| Formula | Symmetry | Case | Functional | Remark | Result | expt. |
|---|---|---|---|---|---|---|
| KAs4O6I | P6/mmm | - | r2SCAN+rVV10 | - | vibrational entropy at 50 K 44 J/(mol K); vibrational entropy at 100 K 119 J/(mol K); vibrational entropy at 200 K 235 J/(mol K); vibrational entropy at 298 K 323 J/(mol K); vibrational entropy at 600 K 506 J/(mol K); vibrational entropy at 1000 K 653 J/(mol K) | - |
| Au<sub>2</sub>Ca<sub>6</sub>Sn<sub>7</sub> | C2/m | - | DFT-r2SCAN | - | energy above hull (E<sub>hull</sub>) 35 meV/atom; E<sub>coh</sub> 3.51 eV/atom; electronic DOS g(E<sub>F</sub>) 0.27 per eV per atom; bare electronic specific heat coefficient γ 9.6 mJ/(mol K²); volumetric mass density 5.82 g/cm3; formation energy per atom including spin-orbit coupling -0.702 eV/atom | - |
| Ir<sub>2</sub>La<sub>2</sub>Mg | C2/c | - | DFT-r2SCAN | - | energy above hull (E<sub>hull</sub>) 29 meV/atom; E<sub>coh</sub> 5.45 eV/atom; electronic DOS g(E<sub>F</sub>) 0.39 per eV per atom; bare electronic specific heat coefficient γ 4.60 mJ/(mol K²); volumetric mass density 9.74 g/cm3; formation energy per atom including spin-orbit coupling -0.666 eV/atom | - |
| Hf2Co6B | P4/mmm | - | DFT-r2SCAN | - | energy above hull (E<sub>hull</sub>) 117 meV/atom; E<sub>coh</sub> 5.48 eV/atom; electronic DOS g(E<sub>F</sub>) 0.33 per eV per atom; bare electronic specific heat coefficient γ 7.02 mJ/(mol K²); volumetric mass density 11.29 g/cm3; formation energy per atom including spin-orbit coupling -0.237 eV/atom | - |
| In5Sn | C2/m | - | DFT-r2SCAN | - | E<sub>coh</sub> 2.52 eV/atom; electronic DOS g(E<sub>F</sub>) 0.44 per eV per atom; bare electronic specific heat coefficient γ 6.24 mJ/(mol K²); volumetric mass density 7.11 g/cm3; formation energy per atom including spin-orbit coupling 0.022 eV/atom | - |
| Ir<sub>4</sub>MoRh | Cmmm | - | DFT-r2SCAN | - | energy above hull (E<sub>hull</sub>) 41 meV/atom; E<sub>coh</sub> 6.80 eV/atom; electronic DOS g(E<sub>F</sub>) 0.64 per eV per atom; bare electronic specific heat coefficient γ 9.06 mJ/(mol K²); volumetric mass density 18.76 g/cm3; formation energy per atom including spin-orbit coupling -0.209 eV/atom | - |
| Mg5TaPt6 | Cmmm | - | DFT-r2SCAN | - | energy above hull (E<sub>hull</sub>) 26 meV/atom; E<sub>coh</sub> 5.06 eV/atom; electronic DOS g(E<sub>F</sub>) 0.32 per eV per atom; bare electronic specific heat coefficient γ 9.1 mJ/(mol K²); volumetric mass density 12.82 g/cm3; formation energy per atom including spin-orbit coupling -0.819 eV/atom | - |
| AlLa<sub>12</sub>Ni<sub>6</sub> | Im-3 | - | DFT-r2SCAN | - | energy above hull (E<sub>hull</sub>) 5 meV/atom; E<sub>coh</sub> 4.39 eV/atom; electronic DOS g(E<sub>F</sub>) 0.95 per eV per atom; bare electronic specific heat coefficient γ 42.4 mJ/(mol K²); volumetric mass density 6.44 g/cm3 | - |
| Ba<sub>4</sub>HfS<sub>6</sub> | R-3c | - | r2SCAN+rVV10 | - | Cv (T = 50 K) 94 J/(mol K); Cv (T = 100 K) 180 J/(mol K); Cv (T = 200 K) 242 J/(mol K); Cv (T = 298 K) 258 J/(mol K); Cv (T = 600 K) 271 J/(mol K); Cv (T = 1000 K) 273 J/(mol K) | - |
| La<sub>2</sub>RuSrY | P4/mmm | - | DFT-r2SCAN | - | energy above hull (E<sub>hull</sub>) 79 meV/atom; E<sub>coh</sub> 4.16 eV/atom; electronic DOS g(E<sub>F</sub>) 0.89 per eV per atom; bare electronic specific heat coefficient γ 10.45 mJ/(mol K²); volumetric mass density 5.13 g/cm3 | - |
| Ca<sub>4</sub>ScTe<sub>8</sub>Y<sub>3</sub> | R-3m | - | r2SCAN+rVV10 | - | energy above hull (E<sub>hull</sub>) 41 meV/atom; E<sub>coh</sub> 4.57 eV/atom; electronic DOS g(E<sub>F</sub>) 0.44 per eV per atom; bare electronic specific heat coefficient γ 16.8 mJ/(mol K²); volumetric mass density 5.23 g/cm3; formation energy per atom including spin-orbit coupling -1.675 eV/atom | - |
| Cu<sub>2</sub>MgZr | Fm-3m | - | DFT-r2SCAN | - | energy above hull (E<sub>hull</sub>) 0.0 meV/atom; E<sub>coh</sub> 3.98 eV/atom; electronic DOS g(E<sub>F</sub>) 0.39 per eV per atom; bare electronic specific heat coefficient γ 3.68 mJ/(mol K²); volumetric mass density 6.30 g/cm3 | - |
| anatase TiO2 | I41/amd | - | DFT-PBEsol | - | average linear CTE at 300 K 4.894 ppm/°C; heat-capacity-weighted average of the mode Grüneisen parameters at 300 K 0.971; Cp (300 K) 56.25 J/(mol K); entropy at 298.15 K 51.87 J/(mol K) | linear thermal expansion coefficient = 10.2 10⁻⁶/K (anatase, polycrystal), heat capacity = 55.3 J/(mol K) (anatase, 298.15 K), standard entropy = 49.92 J/(mol K) (anatase, 298 K); TiO2 (rutile, P42/mnm): Grüneisen parameter = 1.657 (298 K, thermal, from Hill average bulk modulus, resonance) |
| Al<sub>2</sub>BeN<sub>4</sub>Si | I-42m | - | DFT-r2SCAN | - | vibrational entropy at 50 K 0.8 J/(mol K); vibrational entropy at 100 K 6.4 J/(mol K); vibrational entropy at 200 K 33.6 J/(mol K); vibrational entropy at 298 K 68.8 J/(mol K); vibrational entropy at 600 K 168.8 J/(mol K); vibrational entropy at 1000 K 260.8 J/(mol K) | - |
| VPSe | Immm | +2.25% biaxial strain in the (001) plane | PBEsol+DMFT | - | linear specific heat coefficient γ 15.567 mJ/(mol K²) | - |
| Au3GaAl2 | P21/m | - | DFT-r2SCAN | - | energy above hull (E<sub>hull</sub>) 7 meV/atom; E<sub>coh</sub> 3.72 eV/atom; electronic DOS g(E<sub>F</sub>) 0.23 per eV per atom; bare electronic specific heat coefficient γ 3.30 mJ/(mol K²); volumetric mass density 11.48 g/cm3; formation energy per atom including spin-orbit coupling -0.363 eV/atom | - |
| O<sub>8</sub>Pd<sub>3</sub>Sr<sub>2</sub> | R-3m | - | DFT-r2SCAN | - | vibrational entropy at 50 K 16 J/(mol K); vibrational entropy at 100 K 56 J/(mol K); vibrational entropy at 200 K 152 J/(mol K); vibrational entropy at 298 K 240 J/(mol K); vibrational entropy at 600 K 434 J/(mol K); vibrational entropy at 1000 K 593 J/(mol K) | - |
| Al<sub>2</sub>Hf<sub>6</sub>Zn | P-62m | - | DFT-r2SCAN | - | energy above hull (E<sub>hull</sub>) 36 meV/atom; E<sub>coh</sub> 5.47 eV/atom; electronic DOS g(E<sub>F</sub>) 0.77 per eV per atom; bare electronic specific heat coefficient γ 16.47 mJ/(mol K²); volumetric mass density 10.98 g/cm3; formation energy per atom including spin-orbit coupling -0.266 eV/atom | - |
| As<sub>2</sub>CaZn<sub>2</sub> | P-3m1 | - | DFT-r2SCAN | - | vibrational entropy at 50 K 18.5 J/(mol K); vibrational entropy at 100 K 61.5 J/(mol K); vibrational entropy at 200 K 131.5 J/(mol K); vibrational entropy at 298 K 177.5 J/(mol K); vibrational entropy at 600 K 262.5 J/(mol K); vibrational entropy at 1000 K 326.0 J/(mol K) | - |
| CoRuY<sub>4</sub> | C2/c | - | DFT-r2SCAN | - | energy above hull (E<sub>hull</sub>) 72 meV/atom; E<sub>coh</sub> 4.75 eV/atom; electronic DOS g(E<sub>F</sub>) 0.72 per eV per atom; bare electronic specific heat coefficient γ 10.20 mJ/(mol K²); volumetric mass density 5.78 g/cm3 | - |
| GeNi<sub>4</sub>Sb<sub>3</sub>Y<sub>2</sub> | P-4m2 | - | DFT-r2SCAN | - | energy above hull (E<sub>hull</sub>) 63 meV/atom; E<sub>coh</sub> 4.48 eV/atom; electronic DOS g(E<sub>F</sub>) 0.45 per eV per atom; bare electronic specific heat coefficient γ 10.7 mJ/(mol K²); volumetric mass density 7.74 g/cm3; formation energy per atom including spin-orbit coupling -0.643 eV/atom | - |
| chalcopyrite CdSiAs2 | I-42d | - | DFT-r2SCAN | - | vibrational entropy at 50 K 18.8 J/(mol K); vibrational entropy at 100 K 48.8 J/(mol K); vibrational entropy at 200 K 98.0 J/(mol K); vibrational entropy at 298 K 132.4 J/(mol K); vibrational entropy at 600 K 198.8 J/(mol K); vibrational entropy at 1000 K 248.8 J/(mol K) | standard entropy = 150.8 J/(mol K) |
| amorphous Si61B32Zn7 oxide | - | - | r2SCAN+rVV10 | a learned potential made the glass | phonon entropy at 300 K 1.76 k_B per atom; zero-point vibrational energy 110 meV/atom | - |
| MoO<sub>4</sub>Pt | Pnc2 | - | PBEsol+DMFT | - | linear specific heat coefficient γ 3.084 mJ/(mol K²) | - |